First-principles data

## YTiGe3 in P63/mmc
r2SCAN results
unit cell volume: 192.7 Å³
number of formula units Z: 2

## ZrTaCN in R3m
PET-OMat-S (machine-learned potential) results
unit cell volume (hexagonal axes): 141.1 Å³
number of formula units Z: 3

## LaV2B6 in Immm
r2SCAN results
unit cell volume (18 atoms): 180.4 Å³

## silver scandium sulfide AgScS2 in I-42d
PBEsol results
unit cell volume (Z = 4): 371.6 Å³

## TiPtCu2 in I4/mmm
PBEsol results
unit cell volume (8 atoms): 106.0 Å³
volume per atom: 13.25 Å³

## HgF in I4/mmm
rev-vdW-DF2 results
unit cell volume (8 atoms): 150.2 Å³

## Mg2GeO4 in P4122
r2SCANh results
unit cell volume: 285.6 Å³
number of atoms in the cell: 28

## lanthanum yttrium silicide La2YSi2 in P4/mbm
r2SCAN results
unit cell volume: 270.7 Å³
number of atoms in the cell: 10
volume per atom: 27.07 Å³

## hafnium tantalum molybdenum sulfide HfTaMoS6 in R3
rVV10 results
unit cell volume (hexagonal axes): 556.4 Å³
number of atoms in the cell: 27

## NaGa(SeO4)2 in C2/m
r2SCAN+rVV10 results
unit cell volume (24 atoms): 302.2 Å³
volume per atom: 12.59 Å³

## Al4TeSeS2 in P3m1
LDA results
unit cell volume: 188.9 Å³
number of formula units Z: 1

## cobalt platinum nickel silicide CoPtNi2Si4 in I4mm
PBEsol results
unit cell volume: 190.7 Å³
number of atoms in the cell: 16

## cobalt zinc oxide CoZnO2 in Cm
PBEsol results
unit cell volume (Z = 2): 91.42 Å³
volume per atom: 11.43 Å³

## PbSi3Ge2Sn2 in Fmm2
PET-OMAD-S (machine-learned potential) results
unit cell volume: 837.3 Å³
number of atoms in the cell: 32
volume per atom: 26.17 Å³

## MgZrCo in Cmcm
MACE-MPA-0 (machine-learned potential) results
remark: doubtful: it relaxed to a cell whose proportions differ from the given one's by over 8%
unit cell volume (Z = 4): 225.6 Å³

## RhCoInAl in F-43m
LDA results
unit cell volume (16 atoms): 218.3 Å³

## Sr2CaPdAl3Ge2 in Amm2
LDA results
unit cell volume: 378.0 Å³
number of atoms in the cell: 18

## Ag2HfTeO6 in Fm-3m
PBEsol results
unit cell volume: 497.9 Å³
number of formula units Z: 4

## IrBi3 intermetallic in Pnma
r2SCAN+D4 results
unit cell volume (16 atoms): 440.2 Å³
volume per atom: 27.51 Å³

## Y3RuNi2 intermetallic in P4/mmm
r2SCAN results
unit cell volume: 115.7 Å³
number of formula units Z: 1

## ZnGaAlS4 in I-4
HSE06 results
unit cell volume: 296.7 Å³
number of atoms in the cell: 14
volume per atom: 21.19 Å³

## GaBPAs in R3m
r2SCAN results
unit cell volume (hexagonal axes, 12 atoms): 203.5 Å³
volume per atom: 16.96 Å³

## cesium titanium bromide CsTiBr3 in P63/mmc
LDA results
unit cell volume: 282.6 Å³
number of formula units Z: 2

## Pb2Ca2Sb2Se in I4/mmm
r2SCAN results
unit cell volume: 477.7 Å³
number of formula units Z: 2
volume per atom: 34.12 Å³